DFT results

Q: What does r2SCAN+rVV10 with HSE06 band edges give for an oxygen substitutional on antimony in Ba₂ZnSb₂ in Ibam, #72 (remark: further charges may be stable)?
A: The ZPL for capture of a valence-band hole (initial charge state -1) is 0.49 eV, the Franck–Condon relaxation energy on hole trapping by the -1 charge state is 0.29 eV, the average vibrational quantum for hole capture by a center of charge -1 is 11 meV, the Huang–Rhys factor (lower bound) for hole capture in the -1 charge state is 26.3 and the classical activation barrier to radiationless hole capture at a centre of charge -1 is 0.03 eV.

Task: estimate the r2SCAN+rVV10 with HSE06 band edges result for a perovskite PrScO₃ (100)/cubic GaAs (110) heterostructure (remark: 4f levels left out).
Answer: valence band offset Ev(PrScO₃) − Ev(GaAs) -3.26 eV and conduction band offset Ec(PrScO₃) − Ec(GaAs) 1.50 eV

Q: What does r2SCAN+rVV10 give for RbCdRhBr₆ in P312, #149?
A: The hole effective mass in the ab plane is 7.4 m_e and the hole effective mass along the c axis is 7.3 m_e.

Task: estimate the r2SCAN with spin–orbit coupling result for holes in pyrite-type OsS2 in Pa-3 (remark: The undoped crystal's own electrons and holes change the coefficient by 10 μV/K or more up to 10²⁰ per cm³ at 300 K, up to 10²¹ at 600 K and up to 10²¹ at 900 K, and the second set's often at heavier doping and lower temperature too. Those values, of which some even have their sign reversed, hang on the gap, and on giving electrons and holes the same relaxation time. r2SCAN usually makes a gap too narrow. HSE06 gives these bands a gap of 0.67 eV).
Answer: 900 K Seebeck coefficient when doped to 1e+18 carriers per cubic centimeter -85 uV/K, 900 K Seebeck coefficient when doped to 1e+19 carriers per cubic centimeter -83 uV/K, 900 K Seebeck coefficient when doped to 1e+20 carriers per cubic centimeter -51 uV/K and 900 K Seebeck coefficient when doped to 1e+21 carriers per cubic centimeter 183 uV/K